DFT results

| formula | space group | system | theory | Ru isomer shift relative to Ru metal [mm/s] | signed quadrupole coupling constant (QCC) of Ru [mm/s] | principal EFG component Vzz at the Ru site [×10²¹ V/m²] | (Vxx − Vyy)/Vzz at the Ru site |
|---|---|---|---|---|---|---|---|
| RuPdZnSn | Pmmm | 99Ru Mössbauer spectrum | DFT-r2SCAN | -0.77 | -0.20 | -2.63 | 0.60 |